When Cs5Lu3Cr2S10 [C2/m] is calculated with r2SCAN+rVV10, the net spin moment is 0.00 μ_B/atom.
When tetragonal Pb2ZrTiO6 (PZT 50/50) [P4mm] ((001) in-plane biaxial strain of +1.2%) is calculated with GLLB-SC, the hole effective mass (harmonic mean over directions) is 0.691 mₑ.